At the DFT-HSE06 level, an Al<sub>Zr</sub> center in rhombohedral RbZr<sub>2</sub>(PO<sub>4</sub>)<sub>3</sub> (R-3c) (remark: further charges may be stable) shows a trap level E<sub>t</sub> − E<sub>v</sub> (0/-1) of 0.86 eV and a trap depth E<sub>c</sub> − E<sub>t</sub> (0/-1) of 5.47 eV.
At the DFT-HSE06 level, a F<sub>O</sub> center in Sr<sub>2</sub>MgGe<sub>2</sub>O<sub>7</sub> melilite (site 4e at 0.36 0.86 0.73) shows a trap level E<sub>t</sub> − E<sub>v</sub> (+1/-1) of 4.05 eV and a trap depth E<sub>c</sub> − E<sub>t</sub> (+1/-1) of 1.44 eV.
At the DFT-HSE06 level, a V<sub>Cu</sub> center in tetragonal AgCuHgGeS<sub>4</sub> (I-4) shows a trap level E<sub>t</sub> − E<sub>v</sub> (0/-1) of 0.04 eV and a trap depth E<sub>c</sub> − E<sub>t</sub> (0/-1) of 0.99 eV.
At the r²SCAN+rVV10 with HSE06 band edges level, a V<sub>Cu</sub> center in tetragonal AgCuAl<sub>2</sub>Te<sub>4</sub> (I-42m) shows a trap level E<sub>t</sub> − E<sub>v</sub> (0/-1) of 0.07 eV and a trap depth E<sub>c</sub> − E<sub>t</sub> (0/-1) of 1.42 eV.
According to DFT-HSE06, Br on Se's site in LiTbSe2 (R-3m) (remark: further charges may be stable; 4f levels left out) has a trap level E<sub>t</sub> − E<sub>v</sub> (+1/0) of 2.29 eV and a trap depth E<sub>c</sub> − E<sub>t</sub> (+1/0) of 0.02 eV.
At the DFT-HSE06 level, a W<sub>Nb</sub> center in melt-quenched amorphous Nb<sub>28.57</sub>O<sub>71.43</sub> (at.%) (mean over sites) (remark: this method failed its lab check; a learned potential made the glass; the carrier often lies away from the defect) shows a trap level E<sub>t</sub> − E<sub>v</sub> (0/-1) of 4.01 eV, a trap depth E<sub>c</sub> − E<sub>t</sub> (0/-1) of 0.30 eV, a trap level E<sub>t</sub> − E<sub>v</sub> (-1/-2) of 3.92 eV, a trap depth E<sub>c</sub> − E<sub>t</sub> (-1/-2) of 0.39 eV, a trap level E<sub>t</sub> − E<sub>v</sub> (+1/-1) of 3.95 eV and a trap depth E<sub>c</sub> − E<sub>t</sub> (+1/-1) of 0.37 eV.
According to DD-RSH-CAM, an As<sub>S</sub> center in monoclinic Cs<sub>2</sub>Ba<sub>3</sub>Cu<sub>2</sub>Sb<sub>2</sub>S<sub>10</sub> (C2/m) (site 8j at 0.06 0.14 0.74) has a trap level E<sub>t</sub> − E<sub>v</sub> (+1/0) of 0.97 eV, a trap depth E<sub>c</sub> − E<sub>t</sub> (+1/0) of 2.12 eV, a trap level E<sub>t</sub> − E<sub>v</sub> (0/-1) of 1.72 eV and a trap depth E<sub>c</sub> − E<sub>t</sub> (0/-1) of 1.37 eV.
According to r²SCAN with HSE06 band edges, a Sc<sub>Mg</sub> center in rhombohedral MgCN<sub>2</sub> (R-3m) (remark: further charges may be stable) has a trap level E<sub>t</sub> − E<sub>v</sub> (+1/-1) of 3.75 eV, a trap depth E<sub>c</sub> − E<sub>t</sub> (+1/-1) of 1.34 eV, a trap level E<sub>t</sub> − E<sub>v</sub> (-1/-2) of 4.78 eV and a trap depth E<sub>c</sub> − E<sub>t</sub> (-1/-2) of 0.30 eV.